First-principles data

compound & space group & functional & magnetic moment [μB/atom] \\
\hline
skutterudite FeSb$_3$ & - & r2SCAN & 0.00 \\
BaSr$_2$Zn$_2$ & C2/m & r2SCAN & 0.04 \\